First-principles data

Crystal & Space group & Case & Theory & Remark & Result \\
\hline
PtGaCrO6 & P42nm & - & DFT-r2SCAN & may be too low, without LO-TO splitting & highest phonon frequency 756 cm-1 \\
trigonal Hf$_{3}$VIn$_{2}$C$_{2}$ & #156 & - & DFT-r2SCAN & - & electrons per atom (filled shells, Hf 5d) 2.9; band centre from the Fermi level (filled shells, Hf 5d) -2.91 eV; electrons per atom (filled shells, V 3d) 3.8; band centre from the Fermi level (filled shells, V 3d) -1.99 eV; electrons per atom (filled shells, In 5s) 1.2; band centre from the Fermi level (filled shells, In 5s) -5.51 eV \\
MgMnSnO4 & Imma & at 600 K & r2SCAN+U & - & frequency below which heat is carried in 100 nm grains (50%) 82 cm-1; frequency below which heat is carried in 100 nm grains (90%) 250 cm-1 \\
monoclinic Mg$_{3}$CdZnSeTe$_{4}$ & #8 & - & DFT-r2SCAN & - & static dielectric constant 8.7 \\
tetragonal PdSe & #135 & geometry optimized with r2SCAN & G0W0@r2SCAN & - & computed least direct gap 0.80 eV \\
orthorhombic K$_{2}$AuP & #63 & Si at the P position, growth conditions most conducive to defect formation & r2SCAN+rVV10 with HSE06 band edges & - & formation energy with Fermi level at valence band top (charge -1) 1.33 eV \\
amorphous Ge$_{33.33}$O$_{66.67}$ & - & Rh at the Ge position, average over sites & DFT-HSE06 & this method failed its lab check; a learned potential made the glass; often metastable & transition level above valence band (-1/-2) 4.96 eV; transition level below conduction band (-1/-2) 0.26 eV \\
Ga4Al3InAs6Sb2 & Cm & - & PET-MAD-S 1.6 (machine-learned potential) & - & shear modulus (Hill average) 34.76 GPa; Young's modulus (Hill average) 87.50 GPa; highest zone-centre vibration of the computed cell 348.6 cm⁻¹; energy of mixing from Ga2Al2As3Sb and Ga2In2As3Sb in the Cmm2 structure 5.843 meV/atom; Poisson's ratio (Hill average) 0.259; Vickers hardness (empirical estimate) 5.248 GPa \\
rhombohedral Y$_{8}$GaSb$_{3}$Te$_{4}$ & #166 & - & r2SCAN+rVV10 & - & shear modulus 39.4 GPa; Young's modulus 97.9 GPa; Poisson ratio 0.24; density 5.92 g/cm³; hydrostatic bulk modulus 63.5 GPa; universal anisotropy index 1.0 \\
tetragonal MnCuSe$_{2}$ & #115 & - & rVV10 & - & lowest optical phonon at the zone centre (negative if imaginary) 94.47 cm⁻¹ \\
hexagonal MnAl$_{2}$ & #191 & - & DFT-HSE06 & not the ground state & formation energy 0.02 eV per atom \\
MgSO4·H2O & C2/c & H vacancy, in the growth that favours it most & r2SCAN with HSE06 band edges & - & formation energy with Fermi level at valence band top (charge 0) 2.16 eV; formation energy with Fermi level at valence band top (charge -1) 3.97 eV \\
B2 HfCo & - & - & DFT-r2SCAN & - & mean phonon frequency (Hf) 125 cm-1; mean phonon frequency (Co) 176 cm-1 \\
orthorhombic Sc$_{2}$CuSe & #63 & - & DFT-r2SCAN & - & volume 19.1 Å³ per atom \\
monoclinic Co$_{2}$TiTe$_{3}$ & #11 & - & r2SCAN+rVV10 & - & largest spin moment within a sphere 1.79 μB \\
tetragonal Cd$_{2}$OSe & #122 & - & DFT-r2SCAN & - & mean electron effective mass 0.07 electron masses \\